Pd4Pt3Zn2 (space group C2/m)
functional: DFT-r2SCAN
cell volume V: 263.7 Å³
number of formula units Z: 2

Ca2LaN2 (space group R-3m)
functional: HSE06+D3(BJ)
cell volume V (hexagonal axes, 15 atoms): 315.6 Å³

Ba3ZnSe4 (space group R-3c)
functional: DFT-HSE06
cell volume V (hexagonal axes): 1568 Å³
number of formula units Z: 6

GaZr2MoN5 (space group P1)
functional: DFT-r2SCAN
cell volume V: 883.4 Å³
number of formula units Z: 8
volume per atom: 12.27 Å³